We ran r2SCAN+rVV10 on Rb2TeSe4 (space group C2/m) and found that its E_hull is 0.0 meV per atom, its cohesive energy (E_coh) is 2.89 eV atom⁻¹, its density ρ is 4.57 g/cm^3 and its DFT+SOC formation energy is -0.748 eV atom⁻¹.